First-principles data

Compound, Space group, Method, Result
"chromium(II,III) fluoride", C2/c, r²SCAN+U, largest phonon frequency in the Brillouin zone 716 cm-1; highest LO phonon frequency at Γ 716 cm-1; average phonon frequency ⟨ω⟩ 303 cm-1; Θ_D from the first moment of the phonon DOS 582 K; largest phonon band gap 0 cm-1; zero-point vibrational energy (ZPVE) 56.4 meV atom⁻¹
AlTe, C2/m, r²SCAN+rVV10, largest phonon frequency in the Brillouin zone 441 cm-1; average phonon frequency ⟨ω⟩ 184 cm-1; Θ_D from the first moment of the phonon DOS 353 K; largest phonon band gap 80 cm-1; zero-point vibrational energy (ZPVE) 34.2 meV atom⁻¹; specific heat c_v at 298 K 0.296 J/(g K)